GGA-PBEsol gives CaBaTi2O6 (Amm2) (remark: doubtful: two programs disagree under PBEsol) a mean linear thermal expansion coefficient at 300 K of 6.545 10⁻⁶/K and a mean Grüneisen parameter at 300 K of 0.532.